First-principles data

We ran DFT-r2SCAN on a (111)-oriented surface of cubic Ba$_{2}$AuAs (#225) and found that its surface energy is 0.50 J/m².